r2SCAN meta-GGA run on cubic Ir2ScLu (Fm-3m, #225) finished: cell volume V = 281.3 Å³, number of formula units Z = 4
r2SCAN meta-GGA run on monoclinic TlPt4As4P2 (Cc, #9) finished: cell volume V (Z = 4) = 822.4 Å³
r²SCAN+D3(BJ) run on triclinic C10H20MgO12 (P-1, #2) finished: unit cell volume (43 atoms) = 358.5 Å³
DFT (PBEsol) run on WCo2Zn (P4/mmm) finished: volume of the unit cell = 48.10 Å³, number of formula units Z = 1